Computed values

SrCa₂BiN (No. 123) by r²SCAN+rVV10 → phonon entropy Sph(50 K) 22.5 J/(mol K), phonon entropy Sph(100 K) 63.5 J/(mol K), phonon entropy Sph(200 K) 128.0 J/(mol K), phonon entropy Sph(298 K) 172.5 J/(mol K), phonon entropy Sph(600 K) 256.0 J/(mol K), phonon entropy Sph(1000 K) 319.0 J/(mol K)
Rb₂AgTaS₄ (No. 70) by r²SCAN+rVV10 → phonon entropy Sph(50 K) 67.2 J/(mol K), phonon entropy Sph(100 K) 143.2 J/(mol K), phonon entropy Sph(200 K) 249.6 J/(mol K), phonon entropy Sph(298 K) 320.8 J/(mol K), phonon entropy Sph(600 K) 454.4 J/(mol K), phonon entropy Sph(1000 K) 555.2 J/(mol K)
KLaP₂S₆ (No. 14) by DFT (r2SCAN) → phonon entropy Sph(50 K) 34 J/(mol K), phonon entropy Sph(100 K) 100 J/(mol K), phonon entropy Sph(200 K) 212 J/(mol K), phonon entropy Sph(298 K) 293 J/(mol K), phonon entropy Sph(600 K) 453 J/(mol K), phonon entropy Sph(1000 K) 577 J/(mol K)
Sc₂O₂(SeO₃) (No. 14) by DFT (r2SCAN) → phonon entropy Sph(50 K) 8.0 J/(mol K), phonon entropy Sph(100 K) 33.6 J/(mol K), phonon entropy Sph(200 K) 94.4 J/(mol K), phonon entropy Sph(298 K) 148.0 J/(mol K), phonon entropy Sph(600 K) 266.4 J/(mol K), phonon entropy Sph(1000 K) 363.2 J/(mol K)